First-principles data

crystal & symmetry & functional & result \\
\hline
CuIrLa$_2$ & P4/mmm & DFT (r2SCAN) & electrons per atom (filled shells, La 5d) 2.2; band centre from the Fermi level (filled shells, La 5d) -2.54 eV; electrons per atom (filled shells, La 4f) 0.2; band centre from the Fermi level (filled shells, La 4f) -1.94 eV; electrons per atom (filled shells, Ir 5d) 8.0; band centre from the Fermi level (filled shells, Ir 5d) -2.40 eV \\
GeHf$_2$Ir & P2$_1$/m & DFT (r2SCAN) & electrons per atom (filled shells, Hf 5d) 2.9; band centre from the Fermi level (filled shells, Hf 5d) -2.73 eV; electrons per atom (filled shells, Ir 5d) 7.9; band centre from the Fermi level (filled shells, Ir 5d) -3.49 eV; electrons per atom (filled shells, Ge 4s) 1.4; band centre from the Fermi level (filled shells, Ge 4s) -9.32 eV \\
Ge$_{12}$NdPt$_4$ & Im$\bar{3}$ & DFT (r2SCAN) & electrons per atom (filled shells, Ge 4p) 2.6; band centre from the Fermi level (filled shells, Ge 4p) -3.28 eV \\
Cs$_6$OsP$_4$ & P6$_3$mc & r2SCAN+rVV10 & electrons per atom (filled shells, Cs 5p) 5.9; band centre from the Fermi level (filled shells, Cs 5p) -10.25 eV; electrons per atom (filled shells, Os 5d) 6.8; band centre from the Fermi level (filled shells, Os 5d) -3.93 eV; electrons per atom (filled shells, P 3p) 4.2; band centre from the Fermi level (filled shells, P 3p) -2.31 eV \\
C$_7$H$_8$CuIN$_2$O & P$\bar{1}$ & r2SCAN+rVV10 & electrons per atom (filled shells, N 2p) 3.3; band centre from the valence band top (filled shells, N 2p) -6.00 eV; electrons per atom (filled shells, H 1s) 0.6; band centre from the valence band top (filled shells, H 1s) -6.60 eV; electrons per atom (filled shells, Cu 3d) 9.7; band centre from the valence band top (filled shells, Cu 3d) -1.01 eV \\
GaPtU & P$\bar{6}$2m & DFT (r2SCAN) & electrons per atom (filled shells, Ga 4s) 1.1; band centre from the Fermi level (filled shells, Ga 4s) -6.65 eV; electrons per atom (filled shells, Ga 4p) 2.0; band centre from the Fermi level (filled shells, Ga 4p) -3.08 eV \\
NbRhRuSn & I$\bar{4}$m2 & DFT (r2SCAN) & electrons per atom (filled shells, Sn 5s) 1.2; band centre from the Fermi level (filled shells, Sn 5s) -9.14 eV; electrons per atom (filled shells, Sn 5p) 2.7; band centre from the Fermi level (filled shells, Sn 5p) -4.43 eV \\
Al$_8$Ca$_3$Zn$_3$ & Immm & DFT (r2SCAN) & electrons per atom (filled shells, Zn 3d) 9.9; band centre from the Fermi level (filled shells, Zn 3d) -7.81 eV; electrons per atom (filled shells, Al 3p) 2.6; band centre from the Fermi level (filled shells, Al 3p) -3.09 eV \\
FrCm$_2$Cl$_8$ & Cmmm & r2SCAN+rVV10 & electrons per atom (filled shells, Cm 6d) 1.7; electrons per atom (filled shells, Cm 5f) 7.1; band centre from the Fermi level (filled shells, Cm 5f) -1.97 eV; electrons per atom (filled shells, Cl 3p) 5.4; band centre from the Fermi level (filled shells, Cl 3p) -2.25 eV \\
Cl$_6$Cs$_2$TlY & P2$_1$/c & r2SCAN+rVV10 & electrons per atom (filled shells, Cs 5p) 6.0; band centre from the valence band top (filled shells, Cs 5p) -6.58 eV; electrons per atom (filled shells, Tl 6s) 1.9; band centre from the valence band top (filled shells, Tl 6s) -2.75 eV; electrons per atom (filled shells, Tl 6p) 0.8; electrons per atom (filled shells, Y 4d) 1.6 \\
AsNNp$_2$O & P3m1 & DFT (r2SCAN) & electrons per atom (filled shells, Np 6d) 1.9; band centre from the Fermi level (filled shells, Np 6d) -3.75 eV; electrons per atom (filled shells, Np 5f) 3.9; band centre from the Fermi level (filled shells, Np 5f) -1.16 eV; electrons per atom (filled shells, As 4s) 1.4; band centre from the Fermi level (filled shells, As 4s) -10.07 eV \\
CsLiY2S4 & Cmcm & r2SCAN+rVV10 & electrons per atom (filled shells, Cs 5p) 6.0; band centre from the valence band top (filled shells, Cs 5p) -6.99 eV; electrons per atom (filled shells, Y 4d) 1.7; electrons per atom (filled shells, S 3p) 5.0; band centre from the valence band top (filled shells, S 3p) -1.52 eV \\
CaNiO$_3$ & P6$_3$/mmc & r2SCAN+U & electrons per atom (filled shells, Ni 3d) 8.0; band centre from the valence band top (filled shells, Ni 3d) -3.88 eV; electrons per atom (filled shells, O 2p) 5.0; band centre from the valence band top (filled shells, O 2p) -2.65 eV \\
As$_2$BaSe$_6$Te$_2$ & P$\bar{1}$ & r2SCAN+rVV10 & electrons per atom (filled shells, Ba 5p) 6.0; band centre from the valence band top (filled shells, Ba 5p) -13.33 eV; electrons per atom (filled shells, As 4s) 1.9; band centre from the valence band top (filled shells, As 4s) -10.62 eV; electrons per atom (filled shells, As 4p) 2.8; electrons per atom (filled shells, Te 5s) 1.9 \\
MoSTe & R3m & r2SCAN+rVV10 & electrons per atom (filled shells, S 3p) 4.4; band centre from the valence band top (filled shells, S 3p) -3.95 eV \\
LaNbOP & P4/nmm & DFT (r2SCAN) & electrons per atom (filled shells, La 5d) 1.4; band centre from the Fermi level (filled shells, La 5d) -3.93 eV; electrons per atom (filled shells, La 4f) 0.2; band centre from the Fermi level (filled shells, La 4f) -3.13 eV; electrons per atom (filled shells, Nb 4d) 4.3; band centre from the Fermi level (filled shells, Nb 4d) -2.27 eV \\